Simulation summary

Compound  Symmetry  System  Functional  Result
VZn2O4  Imma, orthorhombic  at 300 K  r2SCAN+U  frequency below which phonons contribute 50% of κL in 100 nm grains 79 1/cm; frequency below which phonons contribute 90% of κL in 100 nm grains 274 1/cm
SnCsSe3  P-1, triclinic  at 300 K  r2SCAN+rVV10  frequency below which phonons contribute 50% of κL in 100 nm grains 27 1/cm; frequency below which phonons contribute 90% of κL in 100 nm grains 118 1/cm
LaLiO2  P21/c, monoclinic  at 300 K  r²SCAN  frequency below which phonons contribute 50% of κL in 100 nm grains 64 1/cm; frequency below which phonons contribute 90% of κL in 100 nm grains 312 1/cm
catamarcaite (Cu6GeWS8)  -  at 600 K  r²SCAN  frequency below which phonons contribute 50% of κL in 100 nm grains 40 1/cm; frequency below which phonons contribute 90% of κL in 100 nm grains 59 1/cm
Al2SrTeO6  C2/c, monoclinic  at 600 K  r²SCAN  frequency below which phonons contribute 50% of κL in 100 nm grains 68 1/cm; frequency below which phonons contribute 90% of κL in 100 nm grains 303 1/cm
In2TeS4  I4/m, tetragonal  at 600 K  r2SCAN+rVV10  frequency below which phonons contribute 50% of κL in 100 nm grains 43 1/cm; frequency below which phonons contribute 90% of κL in 100 nm grains 113 1/cm
NiAu2GaO6  C2/c  at 300 K  r2SCAN+U  frequency below which phonons contribute 50% of κL in 100 nm grains 78 1/cm; frequency below which phonons contribute 90% of κL in 100 nm grains 165 1/cm
CrVP2O8F2  P-1, triclinic  at 300 K  r2SCAN+U  frequency below which phonons contribute 50% of κL in 100 nm grains 102 1/cm; frequency below which phonons contribute 90% of κL in 100 nm grains 337 1/cm
half-Heusler titanium nickel tin  F-43m, cubic  at 300 K  r²SCAN  frequency below which phonons contribute 50% of κL in 100 nm grains 89 1/cm; frequency below which phonons contribute 90% of κL in 100 nm grains 147 1/cm
Rh4GaLiO8  F-43m, cubic  at 300 K  r²SCAN  frequency below which phonons contribute 50% of κL in 100 nm grains 106 1/cm; frequency below which phonons contribute 90% of κL in 100 nm grains 232 1/cm
InSbS  C2/m, monoclinic  at 300 K  r2SCAN+rVV10  frequency below which phonons contribute 50% of κL in 100 nm grains 44 1/cm; frequency below which phonons contribute 90% of κL in 100 nm grains 95 1/cm
SnFe2MgO6  R3, rhombohedral  at 300 K  r2SCAN+U  frequency below which phonons contribute 50% of κL in 100 nm grains 96 1/cm; frequency below which phonons contribute 90% of κL in 100 nm grains 238 1/cm
BiMg2O6P  Pnma, orthorhombic  at 300 K  r²SCAN  frequency below which phonons contribute 50% of κL in 100 nm grains 97 1/cm; frequency below which phonons contribute 90% of κL in 100 nm grains 326 1/cm
Cr(SeO3)F  P-1  at 300 K  r2SCAN+U  frequency below which phonons contribute 50% of κL in 100 nm grains 87 1/cm; frequency below which phonons contribute 90% of κL in 100 nm grains 288 1/cm
lithium manganate(V) (Li3MnO4)  Pmn21, orthorhombic  at 300 K  r2SCAN+U  frequency below which phonons contribute 50% of κL in 100 nm grains 108 1/cm; frequency below which phonons contribute 90% of κL in 100 nm grains 282 1/cm
V2OF4  C2/c, monoclinic  at 600 K  r2SCAN+U  frequency below which phonons contribute 50% of κL in 100 nm grains 83 1/cm; frequency below which phonons contribute 90% of κL in 100 nm grains 275 1/cm
AlSiAsSe  P3m1  at 600 K  r2SCAN+rVV10  frequency below which phonons contribute 50% of κL in 100 nm grains 86 1/cm; frequency below which phonons contribute 90% of κL in 100 nm grains 136 1/cm
strontium peroxide (SrO2)  C2/c, monoclinic  at 300 K  r²SCAN  frequency below which phonons contribute 50% of κL in 100 nm grains 87 1/cm; frequency below which phonons contribute 90% of κL in 100 nm grains 178 1/cm
Sr2ScTaO6  P21/c  at 300 K  r²SCAN  frequency below which phonons contribute 50% of κL in 100 nm grains 82 1/cm; frequency below which phonons contribute 90% of κL in 100 nm grains 319 1/cm
IrSnCaO6  P-31c, trigonal  at 600 K  r²SCAN  frequency below which phonons contribute 50% of κL in 100 nm grains 75 1/cm; frequency below which phonons contribute 90% of κL in 100 nm grains 181 1/cm
Ba3Sn2O7  I4/mmm  at 600 K  r²SCAN  frequency below which phonons contribute 50% of κL in 100 nm grains 75 1/cm; frequency below which phonons contribute 90% of κL in 100 nm grains 311 1/cm
CaGe2NbO7  C2, monoclinic  at 300 K  r²SCAN  frequency below which phonons contribute 50% of κL in 100 nm grains 110 1/cm; frequency below which phonons contribute 90% of κL in 100 nm grains 352 1/cm
ZnSrBaP2  Cmc21, orthorhombic  at 300 K  r2SCAN+rVV10  frequency below which phonons contribute 50% of κL in 100 nm grains 51 1/cm; frequency below which phonons contribute 90% of κL in 100 nm grains 149 1/cm
Sr2GaTaO6  C2/m  at 600 K  r²SCAN  frequency below which phonons contribute 50% of κL in 100 nm grains 148 1/cm